First-principles data

- CuSe₃Br (space group No. 53): r2SCAN+SOC valence-band spin splitting Δv 0.00 meV, valence-band spin-splitting coefficient α 0.00 eV Å, conduction-band spin splitting Δc 0.00 meV, k-linear conduction-band spin-splitting coefficient 0.00 eV Å
- Hf₇SiO₁₆ (space group No. 1): r2SCAN+SOC valence-band spin splitting Δv 3 meV, conduction-band spin splitting Δc 7 meV, k-linear conduction-band spin-splitting coefficient 0.08 eV Å
- BaSiTeO6 (space group P312): r2SCAN+SOC valence-band spin splitting Δv 9 meV, conduction-band spin splitting Δc 0.00 meV
- ScTaIr₂Sb₂ (space group No. 31): r2SCAN+SOC valence-band spin splitting Δv 0.00 meV, valence-band spin-splitting coefficient α 0.08 eV Å, conduction-band spin splitting Δc 150 meV, k-linear conduction-band spin-splitting coefficient 1.1 eV Å
- C₈H₂I₃NO₄Pb (space group No. 144): r2SCAN+SOC valence-band spin splitting Δv 0.00 meV, conduction-band spin splitting Δc 8 meV
- AgPbAsO₄ (space group No. 2): r2SCAN+SOC valence-band spin splitting Δv 0.00 meV, valence-band spin-splitting coefficient α 0.00 eV Å, conduction-band spin splitting Δc 0.00 meV, k-linear conduction-band spin-splitting coefficient 0.00 eV Å
- TlBi₂O₄Cl (space group No. 123): r2SCAN+SOC valence-band spin splitting Δv 0.00 meV, valence-band spin-splitting coefficient α 0.00 eV Å, conduction-band spin splitting Δc 0.00 meV, k-linear conduction-band spin-splitting coefficient 0.00 eV Å
- C9H4N3OSTl (space group P21/c): r2SCAN+SOC valence-band spin splitting Δv 0.00 meV, valence-band spin-splitting coefficient α 0.00 eV Å, conduction-band spin splitting Δc 0.00 meV, k-linear conduction-band spin-splitting coefficient 0.00 eV Å
- bridgmanite (magnesium metasilicate): r2SCAN+SOC valence-band spin splitting Δv 0.00 meV, valence-band spin-splitting coefficient α 0.00 eV Å, conduction-band spin splitting Δc 0.00 meV, k-linear conduction-band spin-splitting coefficient 0.00 eV Å
- Cu₂ZrSe₃ (space group No. 11): r2SCAN+SOC valence-band spin splitting Δv 0.00 meV, valence-band spin-splitting coefficient α 0.00 eV Å, conduction-band spin splitting Δc 0.00 meV, k-linear conduction-band spin-splitting coefficient 0.00 eV Å
- C5H4MgN2O5 (space group P21): r2SCAN+SOC valence-band spin splitting Δv 0.00 meV, conduction-band spin splitting Δc 0.00 meV
- Cs2LiAcCl6 (space group Fm-3m): r2SCAN+SOC valence-band spin splitting Δv 0.00 meV, valence-band spin-splitting coefficient α 0.00 eV Å, conduction-band spin splitting Δc 0.00 meV, k-linear conduction-band spin-splitting coefficient 0.00 eV Å
- Sr(IO₃)₂·H₂O (space group No. 15): r2SCAN+SOC valence-band spin splitting Δv 0.00 meV, valence-band spin-splitting coefficient α 0.00 eV Å, conduction-band spin splitting Δc 0.00 meV, k-linear conduction-band spin-splitting coefficient 0.00 eV Å
- MgCd2ZnO4 (space group Imma): r2SCAN+SOC valence-band spin splitting Δv 0.00 meV, valence-band spin-splitting coefficient α 0.00 eV Å, conduction-band spin splitting Δc 0.00 meV, k-linear conduction-band spin-splitting coefficient 0.00 eV Å
- (NO2)AsF6 (space group C2/m): r2SCAN+SOC valence-band spin splitting Δv 0.00 meV, valence-band spin-splitting coefficient α 0.00 eV Å, conduction-band spin splitting Δc 0.00 meV, k-linear conduction-band spin-splitting coefficient 0.00 eV Å
- ZnWO₃F₂ (space group No. 63): r2SCAN+SOC valence-band spin splitting Δv 0.00 meV, valence-band spin-splitting coefficient α 0.00 eV Å, conduction-band spin splitting Δc 0.00 meV, k-linear conduction-band spin-splitting coefficient 0.00 eV Å